Formula, Symmetry, Method, Result
LaAu6Al4, P-6m2, DFT (r2SCAN), La 5d partial density of states at the Fermi level per eV per La atom 0.88; La 4f partial density of states at the Fermi level per eV per La atom 0.075; Au 5d partial density of states at the Fermi level per eV per Au atom 0.10; Al 3p partial density of states at the Fermi level per eV per Al atom 0.35
Ir3Ge7, "Im-3m, cubic", DFT (r2SCAN), Ir 5d partial density of states at the Fermi level per eV per Ir atom 0.042; Ge 4s partial density of states at the Fermi level per eV per Ge atom 0.014; Ge 4p partial density of states at the Fermi level per eV per Ge atom 0.056
Ba5Ag2N2, "C2/m, monoclinic", r2SCAN+rVV10, Ba 5d partial density of states at the Fermi level per eV per Ba atom 0.21; Ag 4d partial density of states at the Fermi level per eV per Ag atom 0.009; N 2p partial density of states at the Fermi level per eV per N atom 0.11
Y2PdPt, "P21/m, monoclinic", DFT (r2SCAN), Y 4d partial density of states at the Fermi level per eV per Y atom 0.78; Pd 4d partial density of states at the Fermi level per eV per Pd atom 0.10; Pt 5d partial density of states at the Fermi level per eV per Pt atom 0.10
Co2VTe3, P21/m, r2SCAN+rVV10, Co 3d partial density of states at the Fermi level per eV per Co atom 0.70; V 3d partial density of states at the Fermi level per eV per V atom 0.34; Te 5s partial density of states at the Fermi level per eV per Te atom 0.007; Te 5p partial density of states at the Fermi level per eV per Te atom 0.16
La2IrZnC, P4/mmm, DFT (r2SCAN), La 5d partial density of states at the Fermi level per eV per La atom 0.68; La 4f partial density of states at the Fermi level per eV per La atom 0.12; Ir 5d partial density of states at the Fermi level per eV per Ir atom 0.43; Zn 3d partial density of states at the Fermi level per eV per Zn atom 0.009; C 2p partial density of states at the Fermi level per eV per C atom 0.18
Cu6FeGeS8, "F-43m, cubic", DFT (r2SCAN), Cu 3d partial density of states at the Fermi level per eV per Cu atom 0.53; Fe 3d partial density of states at the Fermi level per eV per Fe atom 0.25; Ge 4s partial density of states at the Fermi level per eV per Ge atom 0.005; Ge 4p partial density of states at the Fermi level per eV per Ge atom 0.023; S 3p partial density of states at the Fermi level per eV per S atom 0.49
CuGa2SeS3, P1, DFT (r2SCAN), Cu 3d partial density of states at the Fermi level per eV per Cu atom 0.99; Ga 4s partial density of states at the Fermi level per eV per Ga atom 0.009; Ga 4p partial density of states at the Fermi level per eV per Ga atom 0.036; Se 4p partial density of states at the Fermi level per eV per Se atom 0.81; S 3p partial density of states at the Fermi level per eV per S atom 0.47
SrPdPtGa5, "Imm2, orthorhombic", DFT (r2SCAN), Sr 4d partial density of states at the Fermi level per eV per Sr atom 0.20; Pd 4d partial density of states at the Fermi level per eV per Pd atom 0.15; Pt 5d partial density of states at the Fermi level per eV per Pt atom 0.19; Ga 4s partial density of states at the Fermi level per eV per Ga atom 0.042; Ga 4p partial density of states at the Fermi level per eV per Ga atom 0.23
CrTi3S6, P-31c, DFT (r2SCAN), Cr 3d partial density of states at the Fermi level per eV per Cr atom 0.50; Ti 3d partial density of states at the Fermi level per eV per Ti atom 0.99; S 3p partial density of states at the Fermi level per eV per S atom 0.095
Pd8Ga, I4/mmm, DFT (r2SCAN), Pd 4d partial density of states at the Fermi level per eV per Pd atom 0.77; Ga 4s partial density of states at the Fermi level per eV per Ga atom 0.099; Ga 4p partial density of states at the Fermi level per eV per Ga atom 0.15
Fe3Pd2Pt, "Cmmm, orthorhombic", DFT (r2SCAN), Fe 3d partial density of states at the Fermi level per eV per Fe atom 0.79; Pd 4d partial density of states at the Fermi level per eV per Pd atom 0.17; Pt 5d partial density of states at the Fermi level per eV per Pt atom 0.18
LaV2Fe9, R-3m, DFT (r2SCAN), La 5d partial density of states at the Fermi level per eV per La atom 0.27; La 4f partial density of states at the Fermi level per eV per La atom 0.034; V 3d partial density of states at the Fermi level per eV per V atom 1.06; Fe 3d partial density of states at the Fermi level per eV per Fe atom 0.55
TaNbC, "Pnma, orthorhombic", DFT (r2SCAN), Ta 5d partial density of states at the Fermi level per eV per Ta atom 0.27; Nb 4d partial density of states at the Fermi level per eV per Nb atom 0.25; C 2p partial density of states at the Fermi level per eV per C atom 0.028
LaAu4Cd2, I4/mmm, DFT (r2SCAN), La 5d partial density of states at the Fermi level per eV per La atom 0.96; La 4f partial density of states at the Fermi level per eV per La atom 0.13; Au 5d partial density of states at the Fermi level per eV per Au atom 0.055; Cd 4d partial density of states at the Fermi level per eV per Cd atom 0.006
GaIr2O6, P321, DFT (r2SCAN), Ga 4s partial density of states at the Fermi level per eV per Ga atom 0.010; Ga 4p partial density of states at the Fermi level per eV per Ga atom 0.024; Ir 5d partial density of states at the Fermi level per eV per Ir atom 1.08; O 2p partial density of states at the Fermi level per eV per O atom 0.32
LaSe2, "I4/mmm, tetragonal", r2SCAN+rVV10, La 5d partial density of states at the Fermi level per eV per La atom 0.023; La 4f partial density of states at the Fermi level per eV per La atom 0.023; Se 4p partial density of states at the Fermi level per eV per Se atom 0.19
ScPt8, "I4/mmm, tetragonal", DFT (r2SCAN), Sc 3d partial density of states at the Fermi level per eV per Sc atom 0.14; Pt 5d partial density of states at the Fermi level per eV per Pt atom 1.07
Ca2Rh3, "Cmce, orthorhombic", DFT (r2SCAN), Ca 3d partial density of states at the Fermi level per eV per Ca atom 0.12; Rh 4d partial density of states at the Fermi level per eV per Rh atom 0.79
Ba6PtAu2In, "R3, rhombohedral", DFT (r2SCAN), Ba 5d partial density of states at the Fermi level per eV per Ba atom 0.73; Pt 5d partial density of states at the Fermi level per eV per Pt atom 0.043; Au 5d partial density of states at the Fermi level per eV per Au atom 0.023; In 5s partial density of states at the Fermi level per eV per In atom 0.053; In 5p partial density of states at the Fermi level per eV per In atom 1.05
Fr3Te2Se2, "P-1, triclinic", r2SCAN+rVV10, Te 5s partial density of states at the Fermi level per eV per Te atom 0.010; Te 5p partial density of states at the Fermi level per eV per Te atom 0.75; Se 4p partial density of states at the Fermi level per eV per Se atom 1.23
CuReCl6, "C2/m, monoclinic", r2SCAN+rVV10, Cu 3d partial density of states at the Fermi level per eV per Cu atom 0.61; Re 5d partial density of states at the Fermi level per eV per Re atom 0.33; Cl 3p partial density of states at the Fermi level per eV per Cl atom 0.13
Pd3Au2Zn, "Cmmm, orthorhombic", DFT (r2SCAN), Pd 4d partial density of states at the Fermi level per eV per Pd atom 0.15; Au 5d partial density of states at the Fermi level per eV per Au atom 0.088; Zn 3d partial density of states at the Fermi level per eV per Zn atom 0.004
TiV6Mo3, "P21/m, monoclinic", DFT (r2SCAN), Ti 3d partial density of states at the Fermi level per eV per Ti atom 1.03; V 3d partial density of states at the Fermi level per eV per V atom 1.01; Mo 4d partial density of states at the Fermi level per eV per Mo atom 0.52